DFT results

Within r2SCAN+rVV10, glassy B55C45 (1.719 g/cm3) (remark: a learned potential made the glass) is found to have a harmonic heat capacity at 100 K of 0.201 J g⁻¹ K⁻¹, a harmonic heat capacity at 150 K of 0.408 J g⁻¹ K⁻¹, a harmonic heat capacity at 200 K of 0.630 J g⁻¹ K⁻¹, a harmonic heat capacity at 250 K of 0.842 J g⁻¹ K⁻¹, a harmonic heat capacity at room temperature of 1.03 J g⁻¹ K⁻¹ and a harmonic heat capacity at 400 K of 1.34 J g⁻¹ K⁻¹.